First-principles data

| compound | method | remark | n-type Schottky barrier height [eV] | p-type Schottky barrier height [eV] |
|---|---|---|---|---|
| fcc Cu(111)/orthorhombic Ba2PdF6(111) Schottky contact, fit 2 | r²SCAN+rVV10 with HSE06 band edges | this method failed a lab check: a barrier's change between two metals on one substrate | 1.51 | 2.52 |